Crystal & Space group & Theory & Result \\
\hline
C$_{18}$H$_{12}$Br$_4$ & P-1, #2 & rVV10 & cell volume V 425.0 Å³; number of formula units Z 1 \\
CsAu$_2$F$_3$ & Immm, #71 & r2SCAN & cell volume V 252.5 Å³; number of formula units Z 2 \\
TmB12C2 & Immm & r2SCAN & cell volume V 226.8 Å³; number of atoms in the cell 30; volume per atom 7.560 Å³ \\
CuAu-ordered AlGaAs$_2$ & - & r2SCAN & cell volume V 91.70 Å³; number of formula units Z 1 \\